Formula  Symmetry  System  Method  Remark  Result
CdAs2  I4122  -  r2SCAN + SOC  The undoped crystal's own electrons and holes change the coefficient by 10 μV/K or more up to 10¹⁸ per cm³ at 600 K and up to 10¹⁹ at 900 K, and the second set's often at heavier doping and lower temperature too. Those values, of which some even have their sign reversed, hang on the gap, and on giving electrons and holes the same relaxation time. r2SCAN usually makes a gap too narrow. HSE06 gives these bands a gap of 0.93 eV  undoped carriers of each sign (300 K) 3.2e+13 per cm³; undoped carriers of each sign (600 K) 6.4e+16 per cm³; undoped carriers of each sign (900 K) 1.1e+18 per cm³
Ag6Zn5Ga  Cmmm  -  r2SCAN  -  shear modulus 24.2 GPa; Young's modulus 67.4 GPa; Poisson ratio 0.39; density 9.23 g/cm³; hydrostatic bulk modulus 105 GPa; universal anisotropy index 14
CeCuS2  P2_1/c  -  r2SCAN  -  hole mass (normal to the ab plane) 4.4 m_e; hole mass (along a) 22 m_e; hole mass (along b) 31 m_e
NaBa3TaO6  R-3c  Vac_Ta defect  r2SCAN with HSE06 band edges  further charges may be stable  transition level above valence band (-1/-3) 1.96 eV; transition level below conduction band (-1/-3) 2.96 eV; transition level above valence band (-4/-5) 2.38 eV; transition level below conduction band (-4/-5) 2.54 eV
ZnBe2Se3  Cc  -  GW (G0W0@HSE06)  -  calculated band gap 4.39 eV
BaCuAmSe3  Cmcm  -  r2SCAN+rVV10  -  nearest neighbours (Cu–Se) 2.45 Å; nearest neighbours (Am–Se) 2.85 Å; nearest neighbours (Ba–Se) 3.26 Å
IrBiSb  P2_1/c  -  r2SCAN  -  energy of formation -0.26 eV/atom
CsK2TlCl4  P2/m  -  SCAN  -  hole mass (harmonic mean over directions) 1.798 m_e; median energy of the optical transitions 9.450 eV
Zn6SSeTe4  Cm  -  PET-MAD-S 1.6 (machine-learned potential)  without LO-TO splitting  top optical phonon 318 cm-1
Y4SnGe2  I-42d  -  r2SCAN  -  resistivity times mean free path along worst axis 400 ×10⁻¹⁶ Ω m²
sursassite Mn2Al3Si3O11(OH)3  -  -  LDA  in its own antiferromagnetic order  net moment 0.00 μB/atom
La2BiCuS5  Pnma  conduction electrons  HSE06 + SOC  -  highest power factor over relaxation time (300 K) 6.8 ×10¹⁰ W/(m K² s); highest power factor over relaxation time (600 K) 13 ×10¹⁰ W/(m K² s); highest power factor over relaxation time (900 K) 19 ×10¹⁰ W/(m K² s)
Au2Ga2Te3Se  C2  (001) in-plane biaxial strain of -1.2%  PBEsol  -  volume 27.8 Å³/atom
KNaTiF6  P312  -  r2SCAN  -  energy above hull 17 meV/atom; cohesive energy 4.80 eV/atom; density 2.52 g/cm³
MgB2S4O16  C2/c  (20-1)-oriented surface, top layer 2 O, then O, from the bulk band edges  r2SCAN  -  surface electron affinity 2.82 eV
SrMg5In6  Cmmm  -  r2SCAN  -  states at the Fermi level per eV per atom of its element (Sr 4d) 0.57; states at the Fermi level per eV per atom of its element (In 5s) 0.085; states at the Fermi level per eV per atom of its element (In 5p) 0.50
Zn2GeSiP4  I-4  -  r2SCAN  signs depend on the cell's orientation  piezoelectric stress coefficient (e14) -0.03 C/m²; piezoelectric stress coefficient (e15) 0.02 C/m²; piezoelectric stress coefficient (e31) -0.01 C/m²; piezoelectric stress coefficient (e36) -0.08 C/m²
MgAl2SiAs4  I-42m  temperature: 300  r2SCAN  -  lattice thermal conductivity in its best direction at 300 K by the Boltzmann equation in r2SCAN 37.38 W/(m K); mean lattice thermal conductivity with one isotope of each element at 300 K by the Boltzmann equation in r2SCAN 37.12 W/(m K); share of the heat-carrying phonons' scattering that is by four-phonon collisions at 300 K by the Boltzmann equation in r2SCAN 11.1 %; free path beyond which half of the heat is carried at 300 K by the Boltzmann equation in r2SCAN 353.7 nm; lattice thermal conductivity along a at 300 K by the Boltzmann equation in r2SCAN 36.58 W/(m K); lattice thermal conductivity along b at 300 K by the Boltzmann equation in r2SCAN 36.58 W/(m K)
Ag5FCl4  I4/mmm  (001)-plane biaxial strain: +2.4%, cell clamped out of plane  r2SCAN  -  energy relative to the unstrained cell 5.752 meV/atom; mean in-plane stress, positive in tension 1.870 GPa
K3NbO(AsO4)2  Pnma  -  r2SCAN shifted to the HSE06 gap  -  refractive index at 589 nm (along a) 1.75; refractive index at 589 nm (along b) 1.72; refractive index at 589 nm (along c) 1.76
MoIr2  Cmcm  -  r2SCAN  -  mean Bader charge (Mo) 1.02 e; mean Bader charge (Ir) -0.51 e
Zn2P2Se6  R-3  -  r2SCAN + SOC  -  valence spin splitting 0.00 meV; valence spin splitting coefficient α 0.00 eV Å; conduction spin splitting 0.00 meV; conduction spin splitting coefficient α 0.00 eV Å
C15H15N5O3Zn  P-1  -  r2SCAN+rVV10  -  mean electron mass 20.00 m_e
C11H11NO4  P2_1  -  r2SCAN+rVV10  -  energy above hull 179 meV/atom; cohesive energy 5.04 eV/atom; density 1.49 g/cm³
CuMoC2O4NH5  P-1  -  r2SCAN  -  bulk modulus 31 GPa
CaPdSn  P4/nmm  on the lattice of CaNiSn  SevenNet-l3i5 (machine-learned potential)  without LO-TO splitting  top optical phonon 209 cm-1
BaSr3S4  P4/mmm  -  r2SCAN+rVV10  -  highest phonon frequency 291 cm-1; highest longitudinal phonon frequency at gamma 291 cm-1; mean phonon frequency 153 cm-1; Debye temperature of the mean phonon frequency 293 K; widest phonon gap 0 cm-1; zero point energy 28.4 meV/atom
Ti4GeSi7  P-1  300 K  r2SCAN  metallic, and in good metals electrons carry most of the heat; the lattice part leaves out scattering by electrons, so may be too high  electronic thermal conductivity by Wiedemann Franz at 300 K (PBEsol) 39 W/(m K); lattice thermal conductivity 15 W/(m K); isotopically pure lattice thermal conductivity 16 W/(m K); lattice thermal conductivity in 100 nm grains 9.6 W/(m K); lattice thermal diffusivity 6.2 mm²/s; isochoric heat capacity 2.46 MJ/(m³ K); heat capacity weighted anharmonic linewidth percent of frequency 0.45
MgHfAs2  R-3m  -  r2SCAN  -  permittivity at 633 nm (ε1) -4.0; permittivity at 633 nm (ε2) 20
SrRh6Si4  P-6m2  -  r2SCAN  -  mean Bader charge (Sr) 1.35 e; mean Bader charge (Rh) -0.65 e; mean Bader charge (Si) 0.64 e
Y3Pd2CuAl3  P-62m  -  r2SCAN  -  colour CIELAB (L*) 78; colour CIELAB (a*) 0.00; colour CIELAB (b*) 2; colour CIELAB (C*) 2
Ag2CoSnS4  I-4  -  r2SCAN+rVV10  -  net moment 0.00 μB/atom